[HSE06] SrBiSbO6 in P312: total magnetic moment = 0.00 μB per formula unit
[HSE06] BGaLi2S4 in No. 7: total magnetic moment = 0.00 μB per formula unit
[HSE06] CsLi2NbSe4 in P-42m: total magnetic moment = 0.00 μB per formula unit
[PBEsol] CuO2 in Fd-3m (remark: another spin order may be lower): total magnetic moment = 0.99 μB per formula unit
[r2SCAN+rVV10] H2InO4Rh in No. 6: total magnetic moment = 0.00 μB per formula unit
[PBEsol] AlFeZn in No. 42: total magnetic moment = 0.49 μB per formula unit
[r²SCAN] Bi2CdIr11NiPtSn12 in No. 160: total magnetic moment = 0.00 μB per formula unit
[PBEsol] Fe2Co3Pt7Cu2 in P4mm (remark: another spin order may be lower): total magnetic moment = 13.72 μB per formula unit
[r2SCAN+U] F5FeMn in No. 5: total magnetic moment = 0.00 μB per formula unit
[r²SCAN] Ni7Pd in No. 166 (remark: another spin order may be lower): total magnetic moment = 5.53 μB per formula unit
[r²SCAN] LiPdH in P4/mmm: total magnetic moment = 0.00 μB per formula unit
[LDA] B6Sc5 in No. 187: total magnetic moment = 0.40 μB per formula unit
[PBE] CsF5Ge in No. 176: total magnetic moment = 0.00 μB per formula unit
[PW91] HfCrCN in P3m1 (remark: not the ground state): total magnetic moment = 1.71 μB per formula unit
[r2SCAN+rVV10] AgRbSb2Te4 in No. 166: total magnetic moment = 0.00 μB per formula unit
[r2SCAN+rVV10] SnBi in I-4m2: total magnetic moment = 0.00 μB per formula unit
[r²SCAN] Ca2MgS2Se in No. 156: total magnetic moment = 0.00 μB per formula unit
[PBEsol] cubic perovskite Cl3MnTl: total magnetic moment = 0.00 μB per formula unit
[r²SCAN] Mn2Sb2TaV in No. 115: total magnetic moment = 2.00 μB per formula unit
[r2SCAN+U] MnO48Si16W7 in No. 5: total magnetic moment = 17.00 μB per formula unit
[r²SCAN] Sr3Ga2Si2 in Immm: total magnetic moment = 0.00 μB per formula unit
[r²SCAN] Sc2MnFeC2 in P-42m: total magnetic moment = 0.00 μB per formula unit
[r2SCAN+rVV10] Sc2Te3 in R-3m: total magnetic moment = 0.00 μB per formula unit
[PBEsol] Mn8V in No. 139 (remark: another spin order may be lower): total magnetic moment = 5.19 μB per formula unit
[PBEsol+SOC] Heusler MnRh2Si: total magnetic moment = 4.63 μB per formula unit
[r²SCAN] Gd3O7Sb in No. 63 (remark: other calculations of this phase find no net moment): total magnetic moment = 21.00 μB per formula unit
[r2SCAN+U+rVV10] Cr2O8Ti in No. 164: total magnetic moment = 0.00 μB per formula unit
[r²SCAN] BaCuO6Si2 in No. 47 (remark: the magnetic order is undecided): total magnetic moment = 0.97 μB per formula unit
[r2SCAN+U+rVV10] CCoO6W in No. 7: total magnetic moment = 0.00 μB per formula unit
[r2SCAN+rVV10] Ba2HO3Sc in No. 129: total magnetic moment = 0.00 μB per formula unit
[r2SCAN+rVV10] Cl3IRb4 in No. 229: total magnetic moment = 0.00 μB per formula unit
[PBE] CuNiPt in No. 156 (remark: another spin order may be lower): total magnetic moment = 0.64 μB per formula unit